Compound & Symmetry & Case & Functional & Result \\
\hline
HfTa2NbC3 & R3m & - & PBEsol+DMFT & coefficient of the T-linear term in the electronic heat capacity 13.979 mJ/(mol K²) \\
Hf2ZrTi3N6 & C2/m & at 12 GPa & PBEsol+DMFT & coefficient of the T-linear term in the electronic heat capacity 10.94 mJ/(mol K²) \\
Au2AgAl & P4/mmm & - & DFT-r2SCAN & ΔE_hull 13 meV/atom; cohesion energy 3.57 eV/atom; density of states at the Fermi level 0.25 per eV per atom; unrenormalized Sommerfeld coefficient γ_0 2.32 mJ/(mol K²); density ρ 13.17 g/cm³; formation energy with SOC -0.255 eV/atom \\
V5Al2C3 & R-3m & - & DFT-r2SCAN & isochoric molar heat capacity at 50 K 9 J/(mol K); isochoric molar heat capacity at 100 K 59 J/(mol K); isochoric molar heat capacity at 200 K 141 J/(mol K); isochoric molar heat capacity at 298 K 183 J/(mol K); isochoric molar heat capacity at 600 K 229 J/(mol K); isochoric molar heat capacity at 1000 K 241 J/(mol K) \\
B2AsP & P-4m2 & - & PET-OMAD-S (machine-learned potential) & directionally averaged linear coefficient of thermal expansion (CTE) at 300 K 3.410 10⁻⁶/K; macroscopic Grüneisen parameter at 300 K 0.688; molar heat capacity at constant pressure and 300 K 65.36 J/(mol K); absolute entropy at 298.15 K 54.56 J/(mol K) \\
LaScAu4Zn2 & R-3m & - & DFT-r2SCAN & ΔE_hull 66 meV/atom; cohesion energy 3.72 eV/atom; density of states at the Fermi level 0.59 per eV per atom; unrenormalized Sommerfeld coefficient γ_0 11.12 mJ/(mol K²); density ρ 11.49 g/cm³; formation energy with SOC -0.668 eV/atom \\
Sn3MoSe2Te6 & P3m1 & - & PBEsol+DMFT & coefficient of the T-linear term in the electronic heat capacity 13.97 mJ/(mol K²) \\
CsLiSO3·2H2O & Cm & - & DFT-r2SCAN & isochoric molar heat capacity at 50 K 53 J/(mol K); isochoric molar heat capacity at 100 K 92 J/(mol K); isochoric molar heat capacity at 200 K 140 J/(mol K); isochoric molar heat capacity at 298 K 175 J/(mol K); isochoric molar heat capacity at 600 K 228 J/(mol K); isochoric molar heat capacity at 1000 K 256 J/(mol K) \\
CaMgAg6 & Pmm2 & - & DFT-r2SCAN & ΔE_hull 39 meV/atom; cohesion energy 2.77 eV/atom; density of states at the Fermi level 0.31 per eV per atom; unrenormalized Sommerfeld coefficient γ_0 5.84 mJ/(mol K²); density ρ 7.81 g/cm³ \\
VPt3 & P63/mmc & (0001) surface, 6.7 Å film & PBEsol+DMFT & coefficient of the T-linear term in the electronic heat capacity 12.596 mJ/(mol K²) \\
HAsTeO5 & P21/c & - & r2SCAN+rVV10 & isochoric molar heat capacity at 50 K 26.4 J/(mol K); isochoric molar heat capacity at 100 K 60.0 J/(mol K); isochoric molar heat capacity at 200 K 105.6 J/(mol K); isochoric molar heat capacity at 298 K 132.8 J/(mol K); isochoric molar heat capacity at 600 K 170.4 J/(mol K); isochoric molar heat capacity at 1000 K 184.8 J/(mol K) \\
CrCo2(001) & Cmcm & 3.9 Å thick layer & PBEsol+DMFT & coefficient of the T-linear term in the electronic heat capacity 13.224 mJ/(mol K²) \\
Ta3NbW & C2/m & - & DFT-r2SCAN & ΔE_hull 16 meV/atom; cohesion energy 7.69 eV/atom; density of states at the Fermi level 1.07 per eV per atom; unrenormalized Sommerfeld coefficient γ_0 12.55 mJ/(mol K²); density ρ 15.55 g/cm³; formation energy with SOC -0.035 eV/atom \\
Sc2Hf3N4 & P-3m1 & - & DFT-r2SCAN & isochoric molar heat capacity at 50 K 27.0 J/(mol K); isochoric molar heat capacity at 100 K 74.7 J/(mol K); isochoric molar heat capacity at 200 K 143.1 J/(mol K); isochoric molar heat capacity at 298 K 178.2 J/(mol K); isochoric molar heat capacity at 600 K 210.6 J/(mol K); isochoric molar heat capacity at 1000 K 219.6 J/(mol K) \\
TiNi6Zn5 & P2/m & - & DFT-r2SCAN & ΔE_hull 10 meV/atom; cohesion energy 3.63 eV/atom; density of states at the Fermi level 0.37 per eV per atom; unrenormalized Sommerfeld coefficient γ_0 10.6 mJ/(mol K²); density ρ 8.52 g/cm³ \\
Ni6CuZn5 & Immm & - & DFT-r2SCAN & ΔE_hull 6 meV/atom; cohesion energy 3.47 eV/atom; density of states at the Fermi level 0.28 per eV per atom; unrenormalized Sommerfeld coefficient γ_0 7.9 mJ/(mol K²); density ρ 8.99 g/cm³ \\